{"formula": "Ta3VC2", "sg": "P3m1", "xc": "PBEsol", "basal-plane ρλ [10⁻¹⁶ Ω m²]": 28.98, "c-axis resistivity–mean free path product [10⁻¹⁶ Ω m²]": 32.12, "Poisson's ratio (Voigt–Reuss–Hill average)": 0.272, "polycrystalline longitudinal sound velocity [km/s]": 5.800, "vt (polycrystal) [km/s]": 3.245, "Debye temperature from elastic constants [K]": 458.4}